Simulation summary

PBEsol run on RuRh2Al3 (space group P4/mmm), lattice parameters set to RuCo2Al3 values finished: resistivity ρ at 300 K = 4 μΩ·cm
r2SCAN run on V3AlC2 (space group P6_3/mmc) finished: resistivity ρ at 300 K = 23 μΩ·cm
PBEsol run on TaCuZn2 (space group P4mm) finished: resistivity ρ at 300 K = 11 μΩ·cm
r2SCAN run on Nb2PdAl3 (space group P6_3/mmc) finished: resistivity ρ at 300 K = 17 μΩ·cm
PBEsol run on HfTaGe (space group Ima2) finished: resistivity ρ at 300 K = 30 μΩ·cm
r2SCAN run on Ti2HfZn (space group I4/mmm) finished: resistivity ρ at 300 K = 69 μΩ·cm
PBEsol run on Ti2W3C5 (space group Amm2) (remark: doubtful) finished: resistivity ρ at 300 K = 104 μΩ·cm
r2SCAN run on Ti2V2CN3 (space group Cmmm) finished: resistivity ρ at 300 K = 40 μΩ·cm
PBEsol run on LiHf4InC2 (space group P-6m2) finished: resistivity ρ at 300 K = 28 μΩ·cm
r2SCAN run on Zr4AlN2 (space group Cmcm) finished: resistivity ρ at 300 K = 41 μΩ·cm
r2SCAN run on Ta2Te (space group P4/nmm) finished: resistivity ρ at 300 K = 230 μΩ·cm
PBEsol run on MnFe5Al6 (space group Cmmm) finished: resistivity ρ at 300 K = 43 μΩ·cm
r2SCAN run on BaSrLi (space group I4mm) finished: resistivity ρ at 300 K = 45 μΩ·cm
r2SCAN run on MAX-phase Zr2InN finished: resistivity ρ at 300 K = 31 μΩ·cm